Na2ScPuS4 in P2/m was studied in r²SCAN, where its energy above hull (E_hull) equals 22 meV atom⁻¹, its atomisation energy per atom equals 4.61 eV per atom, its mass density equals 4.37 g cm⁻³ and its formation energy with SOC equals -1.948 eV per atom.
C7H9BrCuN (100) in C2/c (outermost layer Cu, subsurface H, from the bulk band edges) was studied in r2SCAN+rVV10, where its surface ionization energy equals 4.34 eV.
Within r2SCAN+rVV10 with HSE06 band edges, monolayer WSi2N4 on ZrTe2 (remark: this method failed a lab check: a barrier's change between two contacts, against spectra) is found to have an n-type SBH of 1.99 eV and a p-type SBH of 0.707 eV.
Within GGA-PBEsol, La2Pt3ZnSn4 in P-4m2 ((001) biaxial strain, ε = -1.5%) (remark: doubtful) is found to have a strain energy E_s of 1.943 meV atom⁻¹.